Calculated properties

[r2SCAN] Hf3Ni12Zn [P4/mmm]: E_form = -0.39 eV per atom
[r2SCAN+U] KVHBP2O9 [P-1]: E_form = -2.48 eV per atom